* La4NiPt3Bi4 in P-43m: MACE-MPA-0 (machine-learned potential) bulk elastic modulus 82 GPa
* C10H16N2O3Se4 in C2/c: r2SCAN+D3(BJ) lowest zone-center optical phonon frequency (negative if imaginary) 13.58 1/cm
* pyrite-type SiN2, S_N defect: DFT-HSE06 (remark: further charges may be stable) transition level ε(+/−) measured from the VBM 4.33 eV, transition level ε(+/−) measured down from the CBM 2.40 eV
* kesterite-type Cu2ZnSnSe4, +1.5% [100]/[001] shear strain: SOGGA strain energy per atom 0.540 meV per atom, shearing stress 0.518 GPa
* Ti-Rh-Pd compound TiRhPd2 in P4/mmm: DFT-r2SCAN V_zz(Ti) 0.65 ×10²¹ V/m², quadrupole asymmetry parameter for titanium 0.00, Ti quadrupolar coupling magnitude 3.91 MHz, max. NQR freq. (Ti) 0.837 MHz, V_zz(Rh) -4.77 ×10²¹ V/m², quadrupole asymmetry parameter for rhodium 0.00
* scandium oxide (Sc3O) in P6_3/mcm, (0001)-oriented surface, top layer O, then 3 Sc and, on the other side, top layer 3 Sc, then O: DFT-r2SCAN mean surface excess energy per unit area 1.56 J/m^2, half the trace of the mean surface stress tensor (tensile positive) 0.2 N/m
* Y-Ru-Al compound Y2Ru5Al9 in I4/mmm: DFT-r2SCAN Fermi-level DOS projected onto Y 4d orbitals (per eV per Y atom) 0.15, Fermi-level DOS projected onto Ru 4d orbitals (per eV per Ru atom) 0.26, Fermi-level DOS projected onto Al 3p orbitals (per eV per Al atom) 0.087
* C8H10N4O5 in P-1: r2SCAN+rVV10 shifted to the HSE06 gap photon energy hν at the 1 per micron onset of direct absorption 4.24 eV, calculated offset of the absorption onset above the band gap 0.09 eV, photon energy hν at the 10 per micron onset of direct absorption 4.81 eV, direct contribution to the absorption coefficient at 589 nm 0.00 per μm, ideal solar cell efficiency for a 0.5 μm thick absorber with direct absorption only 0.0 %
* BaZn3ScGaO7 in P6_3mc, hole transport: HSE06 with spin–orbit coupling Seebeck coefficient S at T = 300 K and doping concentration 1e+18 cm⁻³ 746 μV/K, Seebeck coefficient S at T = 300 K and doping concentration 1e+19 cm⁻³ 548 μV/K, Seebeck coefficient S at T = 300 K and doping concentration 1e+20 cm⁻³ 350 μV/K, Seebeck coefficient S at T = 300 K and doping concentration 1e+21 cm⁻³ 155 μV/K
* platinum oxide (Pt3O4) in Pm-3n: DFT-r2SCAN L* (CIELAB colour) 61, CIELAB red-green coordinate a* -17, CIELAB b* -4, chroma C* 17
* CsBaPuCl6 in P-31c: r2SCAN+rVV10 E_form -2.6 eV atom⁻¹
* TlY(BO3)2 in R-3: DFT-HSE06 Young's modulus calculated with HSE06 147 GPa, modulus of rigidity 55 GPa, bulk modulus of elasticity 146 GPa, G_min 40.6 GPa, minimum linear compressibility normalized by volumetric compressibility (β_min/β_V) 19.6 %
* HgZnSSe in R3m, (0001)-plane biaxial strain: -1.5%: DFT-HSE06 calculated E_g (direct) 0.595 eV
* potassium actinium tin bromide (KAcSnBr6) in P4_2nm: r2SCAN+rVV10 average Bader volume of K 21.4 Å³, average Bader volume of Ac 26.1 Å³, average Bader volume of Sn 23.7 Å³, average Bader volume of Br 44.8 Å³
* Ca2HoSbO6 in R3: DFT-r2SCAN (remark: 4f levels left out) E_above_hull 0.0 meV per atom, ρ 5.75 g cm⁻³, ΔH_f (incl. SOC) -2.937 eV atom⁻¹
* barium europium uranium oxide (Ba2EuUO6) in P2_1/c: DFT-r2SCAN calculated energy gap for the semiconducting spin direction 3.75 eV